Simulation summary

r²SCAN+rVV10 run on AlAuTe (C2/m, monoclinic), evaluated at temperature T = 600 K (remark: metallic, and in good metals electrons carry most of the heat; the lattice part leaves out scattering by electrons, so may be too high) finished: κph = 2.1 W/(m·K), lattice contribution to thermal conductivity in the isotopically pure limit = 2.1 W/(m·K), κL at 100 nm grain size = 1.6 W/(m·K), lattice thermal diffusivity = 1.3 mm²/s, ρc_v = 1.67 MJ/(m³ K), Cv-weighted anharmonic phonon linewidth as % of frequency = 3.2
r²SCAN+rVV10 with HSE06 band edges run on rock-salt PbTe, point defect Pbᵢ, at the allowed chemical potentials that minimize its formation energy (remark: further charges may be stable) finished: ΔEf(q = +4) with the Fermi energy at the VBM = 0.73 eV, ΔEf(q = +3) with the Fermi energy at the VBM = 0.67 eV, ΔEf(q = +2) with the Fermi energy at the VBM = 0.56 eV, ΔEf(q = +1) with the Fermi energy at the VBM = 1.66 eV, ΔEf(q = 0) with the Fermi energy at the VBM = 2.54 eV
MACE-MPA-0 (machine-learned potential) run on Pt3Ni3Cd2 (Pmmm) finished: isotropic shear modulus μ (Hill approximation) = 58.19 GPa, aggregate Young's modulus Y (VRH) = 154.6 GPa, Poisson's ratio νH in the Hill approximation = 0.328, longitudinal wave velocity of the polycrystalline aggregate = 4.071 km s⁻¹, shear sound speed (polycrystalline) = 2.059 km s⁻¹, Debye temperature derived from elastic moduli = 279.2 K
r²SCAN+rVV10 run on C₁₃H₁₃CuN₃O₃ (P2₁, monoclinic) finished: average Bader charge of N = -0.20 e, average Bader charge of H = 0.09 e, average Bader charge of Cu = 1.22 e, average Bader charge of C = 0.14 e, average Bader charge of O = -1.21 e
r²SCAN run on Al₃Cu₂ (R3̄m, rhombohedral) finished: Re(ε) at 633 nm = -21, absorptive part ε2 of the complex permittivity for 633 nm light = 27
r²SCAN run on C14 Laves phase Re₂Tm finished: modulus of rigidity = 63.7 GPa, modulus of elasticity in tension = 174 GPa, Poisson's ratio = 0.37, density = 16.6 g/cc, bulk modulus B = 224 GPa, universal anisotropy index A^U = 0.33
r²SCAN run on SrRb₄F₆ (R3̄c, rhombohedral) finished: average Bader volume of Rb = 26.4 Å3, average Bader volume of Sr = 15.8 Å3, average Bader volume of F = 18.1 Å3
r²SCAN+rVV10 run on single-layer MoTe₂/Au(100) interface finished: energy per unit area to separate the interface into unrelaxed slabs = 0.828 J m⁻², interlayer distance = 2.77 Å, contact work function = 5.18 eV, change in vacuum level upon adsorption of the 2D material = -0.826 eV
r²SCAN+rVV10 run on CuBi₂CsS₄ (Cmc2₁, orthorhombic) finished: root mean square displacement (RMSD) of Cs along the crystallographic a axis at 298 K = 0.117 Å, root mean square displacement (RMSD) of Cs along the crystallographic b axis at 298 K = 0.122 Å, √⟨u_c²⟩ of Cs at 298 K = 0.158 Å, root mean square displacement (RMSD) of Bi along the crystallographic a axis at 298 K = 0.116 Å, root mean square displacement (RMSD) of Bi along the crystallographic b axis at 298 K = 0.131 Å, √⟨u_c²⟩ of Bi at 298 K = 0.121 Å
LDA run on PbGeTeO₆ (P6̄c2, hexagonal) finished: electron effective mass = 0.39 mₑ
r²SCAN run on ScVGe (P4/nmm) finished: EFG Vzz (Sc) = -1.58 ×10²¹ V/m², (Vxx − Vyy)/Vzz at the Sc site = 0.00, unsigned quadrupole coupling constant (QCC) of Sc = 8.41 MHz, highest nuclear quadrupole resonance frequency of scandium = 1.80 MHz, EFG Vzz (V) = 1.31 ×10²¹ V/m², (Vxx − Vyy)/Vzz at the V site = 0.00
r²SCAN+rVV10 run on Sn₄As₃ (R3̄m, rhombohedral) finished: Sn 5s orbital occupancy per atom = 1.6, occupied Sn 5s band centre relative to EF = -6.57 eV, Sn 5p orbital occupancy per atom = 2.1, As 4s orbital occupancy per atom = 1.6, occupied As 4s band centre relative to EF = -10.89 eV, As 4p orbital occupancy per atom = 3.6